First-principles data

With r2SCAN, we obtain for a neutral Pt vacancy in Pt6Si5 (P21/m) (site 2e at 0.01 0.25 0.28, Pt-rich) a defect formation energy (no ionic relaxation) of 2.19 eV and a change in net magnetic moment of 0.0 μ_B.